Simulation summary

Y2NiIn8 in P4/mmm; DFT-r2SCAN; shear modulus: 30 GPa; Young's modulus: 79 GPa
Pb₄SeCl₆ in Cm; r2SCAN+rVV10; volume: 26.7 Å³ per atom
BaSe2S in P-421m; r2SCAN+rVV10 and r2SCAN; elastic constant (C11): 57.1 GPa; elastic constant (C12): 34.9 GPa; elastic constant (C13): 22.3 GPa; elastic constant (C33): 59.5 GPa; elastic constant (C44): 24.7 GPa; elastic constant (C66): 36.1 GPa
Sr₂LaAlO₅ in Ima2; an estimate of Ce³⁺'s light (r2SCAN+U ΔSCF and a learned potential's force constants); estimated Stokes shift of Ce³⁺: 0.32 eV; estimated width of each of Ce³⁺'s two emission bands at 300 K: 232 meV
film of VCoSi on Ge(110); DFT-r2SCAN; interface energy: 1.82 J/m²
Ag2OF in P2/m; DFT-r2SCAN; volume: 14.2 Å³ per atom
CrAlSe₃ in Cmc2₁; r2SCAN+rVV10; net magnetic moment: 0.60 μB per atom
defect chalcopyrite zinc aluminum selenide, point defect Li_Zn; r2SCAN with HSE06 band edges (remark: further charges may be stable); emission width at 300 K (electron capture at charge 0): 0.43 eV
RbCoIrCl6 in C2; r2SCAN+U+rVV10; computed least direct gap: 2.30 eV; computed band gap with spin-orbit coupling: 2.08 eV
Cu2HgSiTeS3 in Cm, electrons; HSE06 with spin–orbit coupling; Seebeck coefficient at 900 K (doping 1e+18 per cm³): -507 μV/K; Seebeck coefficient at 900 K (doping 1e+19 per cm³): -316 μV/K; Seebeck coefficient at 900 K (doping 1e+20 per cm³): -152 μV/K
CoAuS₂ in P2/c; DFT-r2SCAN; bulk modulus: 116 GPa
C₉H₁₃N₅S₂ in P-1; r2SCAN+rVV10; elastic constant (C45): 1.6 GPa; elastic constant (C46): 2.6 GPa; elastic constant (C56): 0.5 GPa